Calculated properties

At the DFT-PBEsol level, Ga₂AlAs₃ (Cc, monoclinic) shows a volume of the unit cell of 545.1 Å³, a number of formula units Z of 4 and a volume per atom of 22.71 Å³.

According to DFT-PBEsol, BaAu₂Se₂ (I4/mmm, tetragonal) has a volume of the unit cell (10 atoms) of 233.6 Å³.

According to DFT (LDA), Ge2SSe (P4/mmm) has a unit cell volume of 79.59 Å³ and a number of formula units Z of 1.

At the SCAN level, Ba₂YAgO₃Te (P4̄2₁m, tetragonal) shows a conventional cell volume of 682.9 Å³, a number of formula units Z of 4 and a volume per atom of 21.34 Å³.